First-principles data

[DFT-PBEsol] MgPtZn (Imma): volume of the unit cell (12 atoms) = 191.0 Å³
[r²SCAN+rVV10] BaNbS3 (P6_3/mmc): volume of the conventional unit cell = 232.5 Å³, number of formula units Z = 2